r2SCAN+rVV10 gives Nb3Te5 in C2/m a unit-cell volume (32 atoms) of 830.4 Å³ and a volume per atom of 25.95 Å³.

rev-vdW-DF2 predicts that hexagonal scandium nitride (ScN) in P$\bar{6}$m2 has a unit-cell volume of 23.34 Å³, a number of formula units Z of 1 and a volume per atom of 11.67 Å³.

r²SCAN gives Ti3ZnAl in I4mm a unit-cell volume of 161.8 Å³ and a number of atoms in the cell of 10.

r2SCAN+rVV10 gives rhombohedral Pu3 S8 Sn1 Tl3 in R$\bar{3}$m a unit-cell volume (hexagonal axes, Z = 3) of 1255 Å³.

LDA predicts that cubic magnesium selenide (MgSe) in I$\bar{4}$3m has a unit-cell volume of 509.7 Å³ and a number of formula units Z of 8.

r2SCAN+rVV10 gives hexagonal Cs1 Mo3 Se3 in P6$_3$/m a unit-cell volume (Z = 2) of 355.2 Å³.

MACE-MPA-0 (machine-learned potential) predicts that TaRuS4 in P21/c has a unit-cell volume (Z = 2) of 201.7 Å³.

r²SCAN gives trigonal C3 Sn1 Ti4 in P3m1 a unit-cell volume of 99.92 Å³ and a number of formula units Z of 1.

GGA-PBEsol predicts that trigonal ordered Zn$_{0.25}$Cd$_{0.75}$S$_{0.875}$Se$_{0.125}$ in P3m1 has a unit-cell volume (16 atoms) of 380.5 Å³.

Stillinger-Weber (force field) gives rhombohedral ordered ZnS$_{0.6}$Te$_{0.4}$ in R3m a unit-cell volume (hexagonal axes) of 699.6 Å³ and a number of atoms in the cell of 30.

MACE-MPA-0 (machine-learned potential) predicts that rhombohedral Cl6 Ge1 Na2 Pb1 in R3 has a unit-cell volume (hexagonal axes) of 876.9 Å³ and a number of formula units Z of 3.

CHGNet 0.3.0 (machine-learned potential) predicts that tetragonal Ge1 Hf3 O8 in I$\bar{4}$2m has a unit-cell volume (24 atoms) of 263.7 Å³.